HSE06 predicts that AuInCl₄ in I4̄, tetragonal has a theoretical Eg (direct) of 3.01 eV, a theoretical fundamental gap including spin–orbit effects of 2.69 eV and a theoretical lowest direct energy gap with spin–orbit effects of 2.74 eV.

r2SCAN+rVV10 predicts that C₁₀H₈N₂S₂ in C222₁, orthorhombic has a theoretical Eg (direct) of 3.77 eV.

HSE06 gives ordered Rb₁.₅Na₀.₅NpSe₃ in C2/m, monoclinic a theoretical Eg (direct) of 2.49 eV.

HSE06 gives CsKTiS₃ in C2/c, monoclinic a theoretical Eg (direct) of 2.37 eV and a theoretical fundamental gap including spin–orbit effects of 2.36 eV.

HSE06 gives K2Na(O2)4 in P-1 a theoretical Eg (direct) of 0.65 eV.

HSE06 predicts that VOF₂ in P1, triclinic has a theoretical Eg (direct) of 2.37 eV.

HSE06 predicts that InAl₄Se₇ in Pmn2₁, orthorhombic has a theoretical Eg (direct) of 1.20 eV.

HSE06 predicts that FrLiMnS2 in I-4m2 has a theoretical Eg (direct) of 3.76 eV and a theoretical fundamental gap including spin–orbit effects of 3.46 eV.

r2SCAN+rVV10 gives LaI₂Cl in Cmcm, orthorhombic a theoretical Eg (direct) of 2.93 eV and a theoretical fundamental gap including spin–orbit effects of 2.73 eV.

HSE06+D3 predicts that MnGeO₃ in Pbca, orthorhombic (remark: D3 may have made this false) has a theoretical Eg (direct) of 2.79 eV.

HSE06 predicts that BiNbReO₆ in P2₁/c, monoclinic has a theoretical Eg (direct) of 2.30 eV, a density ρ of 8.64 g/cm^3 and a decomposition energy (negative if stable) of 53 meV/atom.

HSE06 predicts that calcium ferrite-type CaAl2O4 in Pnma has a theoretical Eg (direct) of 6.75 eV.

HSE06 predicts that RbTlB₂Br₈ in R3̄, rhombohedral has a theoretical Eg (direct) of 5.59 eV, a theoretical fundamental gap including spin–orbit effects of 4.90 eV and a theoretical lowest direct energy gap with spin–orbit effects of 4.97 eV.

r²SCAN predicts that RbTiVS₄ in Cm, monoclinic has a theoretical Eg (direct) of 0.47 eV.

HSE06 predicts that RbCoBr₄ in I4₁/amd, tetragonal has a theoretical Eg (direct) of 2.26 eV.

HSE06 gives K₂BaCeF₈ in I4̄m2, tetragonal a theoretical Eg (direct) of 4.81 eV, a theoretical fundamental gap including spin–orbit effects of 4.65 eV and a theoretical lowest direct energy gap with spin–orbit effects of 4.66 eV.

HSE06 gives Ac₂O₃ in P3̄m1, trigonal a theoretical Eg (direct) of 5.29 eV.

r²SCAN gives NaY₂IrO₆ in P2₁/c, monoclinic a theoretical Eg (direct) of 0.34 eV and a theoretical fundamental gap including spin–orbit effects of 0.34 eV.

HSE06 predicts that Rb₃Tm(BO₃)₂ in P3̄m1, trigonal (remark: 4f levels left out) has a theoretical Eg (direct) of 4.34 eV.

HSE06 predicts that Na5UO5 in C2/m has a theoretical Eg (direct) of 2.91 eV.

GW (G0W0@HSE06) predicts that In3GaSb4 in P-43m has a theoretical Eg (direct) of 0.39 eV, a Z_VBM of 0.76 and a Z factor at the conduction band edge of 0.77.

HSEsol gives Li₃IrH₆ in P3̄1m, trigonal a theoretical Eg (direct) of 5.05 eV, a theoretical fundamental gap including spin–orbit effects of 4.42 eV, a density ρ of 3.61 g/cm^3 and a decomposition energy (negative if stable) of -122 meV/atom.

HSE06 predicts that BiMgCdAlTe₂ in P3m1, trigonal has a theoretical Eg (direct) of 1.02 eV.

HSE06 gives RbScGa₂Cl₆ in R3, rhombohedral a theoretical Eg (direct) of 3.97 eV and a theoretical fundamental gap including spin–orbit effects of 3.94 eV.

r2SCAN+U gives Fe₆O₇F₅ in Pm, monoclinic a theoretical Eg (direct) of 1.07 eV.

HSE06 gives NaAg2GaF6 in P21/c a theoretical Eg (direct) of 4.21 eV, a theoretical fundamental gap including spin–orbit effects of 4.01 eV and a theoretical lowest direct energy gap with spin–orbit effects of 4.06 eV.

r2SCAN+rVV10 gives Cs₂CaMgAs₂ in Ibam, orthorhombic a theoretical Eg (direct) of 1.87 eV.

HSE06 predicts that LaCuSnS3 in P21/m has a theoretical Eg (direct) of 1.55 eV, a theoretical fundamental gap including spin–orbit effects of 1.53 eV and a theoretical lowest direct energy gap with spin–orbit effects of 1.53 eV.

HSE06 predicts that RaSi6ON8 in Imm2 has a theoretical Eg (direct) of 5.91 eV, a theoretical fundamental gap including spin–orbit effects of 5.69 eV and a theoretical lowest direct energy gap with spin–orbit effects of 5.91 eV.

HSE06 gives β-SnWO₄ a theoretical Eg (direct) of 4.74 eV and a theoretical fundamental gap including spin–orbit effects of 4.55 eV. Measurements on it find a band gap of 2.7 eV (β, approximate).

HSE06 gives Sr2CoTeO6 in P21/c a theoretical Eg (direct) of 3.25 eV and a theoretical fundamental gap including spin–orbit effects of 3.26 eV.

r2SCAN+U gives CoPO₄ in Cc, monoclinic a theoretical Eg (direct) of 1.67 eV.